{"formula": "tetragonal Ga₂TiIn", "sg": "P4/mmm, no. 123", "xc": "HSE03", "lowest optical phonon frequency at Γ (imaginary shown as negative) [1/cm]": 109.6}